Task: estimate the r2SCAN+U+rVV10 result for FeSO3·3H2O (P21/c).
Answer: principal EFG component Vzz at the Fe site 18.1 ×10²¹ V/m², asymmetry parameter of the electric field gradient at Fe 0.44, principal EFG component Vzz at the S site -20.7 ×10²¹ V/m², asymmetry parameter of the electric field gradient at S 0.05, magnitude of CQ(S) 34.7 MHz and highest-frequency S NQR line 17.4 MHz